Calculated properties

CaSr$_2$TeO$_6$ [Fm$\bar{3}$m] was studied in DFT (r2SCAN), where its frequency of the uppermost O NQR line equals 1.56 MHz.
Within r²SCAN+rVV10, Cs2PbZnCl6 [Fm-3m] is found to have a frequency of the uppermost Cl NQR line of 10.9 MHz.